Computed values

At the r2SCAN level, CuAg$_{2}$In$_{2}$ in No. 15 shows a field gradient Vzz (In) of -8.48 ×10²¹ V/m², a field gradient's asymmetry (In) of 0.65, a quadrupole coupling size (In) of 158 MHz and a highest NQR line (In) of 25.4 MHz.

At the r2SCAN level, ordered Mg$_{0.5}$Zn$_{0.5}$In in No. 123 shows a field gradient Vzz (Mg) of -0.07 ×10²¹ V/m², a field gradient's asymmetry (Mg) of 0.00, a quadrupole coupling size (Mg) of 0.350 MHz, a highest NQR line (Mg) of 0.105 MHz, a field gradient Vzz (Zn) of 0.47 ×10²¹ V/m² and a field gradient's asymmetry (Zn) of 0.00.

According to r2SCAN, Ag$_{5}$Zn$_{2}$Sn in No. 71 has a field gradient Vzz (Zn) of 3.39 ×10²¹ V/m², a field gradient's asymmetry (Zn) of 0.96, a quadrupole coupling size (Zn) of 10.0 MHz, a highest NQR line (Zn) of 2.67 MHz, a field gradient Vzz (Sn) of 2.37 ×10²¹ V/m² and a field gradient's asymmetry (Sn) of 0.14.

At the r2SCAN level, Y$_{3}$Mn$_{2}$Ge$_{7}$ in No. 65 shows a field gradient Vzz (Mn) of -1.44 ×10²¹ V/m², a field gradient's asymmetry (Mn) of 0.25, a quadrupole coupling size (Mn) of 11.5 MHz and a highest NQR line (Mn) of 3.40 MHz.

At the r2SCAN level, Ba$_{2}$ZnF$_{6}$ in No. 139 shows a field gradient Vzz (Ba) of 1.16 ×10²¹ V/m², a field gradient's asymmetry (Ba) of 0.00, a quadrupole coupling size (Ba) of 6.64 MHz, a highest NQR line (Ba) of 3.32 MHz, a field gradient Vzz (Zn) of -5.77 ×10²¹ V/m² and a field gradient's asymmetry (Zn) of 0.00.

At the r2SCAN level, La$_{2}$FeZnN in No. 123 shows a field gradient Vzz (Zn) of 0.30 ×10²¹ V/m², a field gradient's asymmetry (Zn) of 0.00, a quadrupole coupling size (Zn) of 0.872 MHz, a highest NQR line (Zn) of 0.262 MHz, a field gradient Vzz (N) of -0.57 ×10²¹ V/m² and a field gradient's asymmetry (N) of 0.00.

At the r2SCAN level, La3Rh4Sn4 in I-43m shows a field gradient Vzz (Sn) of -20.5 ×10²¹ V/m² and a field gradient's asymmetry (Sn) of 0.00.

According to r2SCAN, FeNi$_{6}$Pd in No. 123 has a field gradient Vzz (Fe) of -1.29 ×10²¹ V/m², a field gradient's asymmetry (Fe) of 0.00, a field gradient Vzz (Pd) of -1.37 ×10²¹ V/m², a field gradient's asymmetry (Pd) of 0.00, a quadrupole coupling size (Pd) of 21.9 MHz and a highest NQR line (Pd) of 6.58 MHz.

At the r2SCAN level, Ba$_{2}$Mg$_{3}$In$_{4}$ in No. 64 shows a field gradient Vzz (Ba) of -2.23 ×10²¹ V/m², a field gradient's asymmetry (Ba) of 0.31, a quadrupole coupling size (Ba) of 12.7 MHz and a highest NQR line (Ba) of 6.46 MHz.

According to r2SCAN, Zr$_{2}$Pt$_{2}$Zn$_{3}$ in No. 12 has a field gradient Vzz (Zr) of -3.50 ×10²¹ V/m², a field gradient's asymmetry (Zr) of 0.03, a quadrupole coupling size (Zr) of 14.9 MHz and a highest NQR line (Zr) of 4.47 MHz.

At the r2SCAN+rVV10 level, Ba$_{3}$BiTe in No. 11 shows a field gradient Vzz (Bi) of -17.3 ×10²¹ V/m², a field gradient's asymmetry (Bi) of 0.09, a quadrupole coupling size (Bi) of 177 MHz, a highest NQR line (Bi) of 29.4 MHz, a field gradient Vzz (Te) of 1.56 ×10²¹ V/m² and a field gradient's asymmetry (Te) of 0.51.

At the r2SCAN+rVV10 level, CsTl2PaI8 in P2/m shows a field gradient Vzz (Pa) of -8.17 ×10²¹ V/m² and a field gradient's asymmetry (Pa) of 0.63.

According to r2SCAN, YScCr$_{2}$Si$_{2}$C in No. 8 has a field gradient Vzz (C) of -3.03 ×10²¹ V/m² and a field gradient's asymmetry (C) of 0.50.

At the r2SCAN+U+rVV10 level, Cs$_{5}$FeO$_{4}$ in No. 14 shows a field gradient Vzz (Fe) of 0.83 ×10²¹ V/m² and a field gradient's asymmetry (Fe) of 1.

At the r2SCAN level, Ba$_{2}$YScO$_{5}$ in No. 36 shows a field gradient Vzz (Y) of 10.0 ×10²¹ V/m², a field gradient's asymmetry (Y) of 0.31, a field gradient Vzz (Sc) of 1.18 ×10²¹ V/m², a field gradient's asymmetry (Sc) of 0.29, a quadrupole coupling size (Sc) of 6.27 MHz and a highest NQR line (Sc) of 1.33 MHz.

At the r2SCAN level, HgPdP$_{2}$O$_{7}$ in No. 15 shows a field gradient Vzz (P) of 5.45 ×10²¹ V/m² and a field gradient's asymmetry (P) of 0.09.